r2SCAN+D3(BJ)-ATM predicts that ordered Sc0.875Ga0.125N [P4/mmm] has a computed electronic band gap of 0.4 eV.

r2SCAN+rVV10 gives Zn4MnTe5 [Cm] a max. atomic-sphere spin moment ms of 4.33 μB.

r2SCAN shifted to the HSE06 gap + spin-orbit coupling predicts that NaAcPo2 [R-3m] has a computed energy difference ΔE (absorption onset minus band gap) of 0.44 eV, a direct-transition absorption onset at α = 10 × 10⁴ cm⁻¹ of 1.95 eV, an α at 589 nm (direct transitions only) of 20 per μm and a theoretical maximum power conversion efficiency of a 0.5 μm thick solar cell from direct absorption of 20.1 %.

r²SCAN gives YAl3N4 [Cm] (calculated at 300 K) a κ-weighted median phonon group velocity for transport along the most conductive direction of 3.3 km s⁻¹ and a median phonon lifetime (heat-carrying modes, κ_max direction) of 13 ps.

r2SCAN+rVV10 gives an ordered HgTe0.2Se0.8(11-20) slab [P3m1] (outermost layer Hg5TeSe4, subsurface Hg5TeSe4) a tensile surface stress τ averaged over in-plane directions of 0.3 N/m.

r2SCAN+U gives Bi2FeO6 [P42/mnm] an intraband plasma frequency of 2.36 eV, a square root of the mean-square Fermi velocity of 3.70 ×10⁵ m/s, a λ × ρ0 of 35.0 ×10⁻¹⁶ Ω m², a smallest principal plasma frequency of 2.22 eV, a maximum plasma frequency of 2.43 eV and a figure of merit ρλ along the optimal transport axis of 33.2 ×10⁻¹⁶ Ω m².

r2SCAN+rVV10 gives Ga6Al7Sb13 [R3] a formation energy of -0.2 eV/atom.

r²SCAN predicts that Hf3PN [Cmcm] has an elastic constant C44 of 95.4 GPa, an elastic constant C55 of 143 GPa and an elastic constant C66 of 154 GPa.

r²SCAN predicts that Cs3BiF6 [P2_1/c] has an effective electron mass in the b direction of 1.4 m₀, an electron effective mass at 15° from the a axis of 3.0 m₀ and an electron effective mass me* at 15° from the (001) normal of 3.4 m₀.

r2SCAN+rVV10 predicts that I-42m Cu2CdSnS4(001) on Pbca PdS2(001) has an ideal work of separation (W_sep) of 0.48 J m⁻², a closest atomic contact across the interface of 2.30 Å and an interfacial dipole energy of 0.18 eV.

r2SCAN+rVV10 gives P41212 Ti5Si4(001) on Pnma NiSi(001) an ideal work of separation (W_sep) of 3.59 J m⁻², a closest atomic contact across the interface of 2.16 Å and a Φ(Ti5Si4) − Φ(NiSi) of -0.558 eV.

r²SCAN gives LiH3F4 [R-3c] a distance to the convex hull of 7 meV per atom, a cohesive energy of the solid of 3.56 eV/atom and a crystal density of 2.20 g/cc.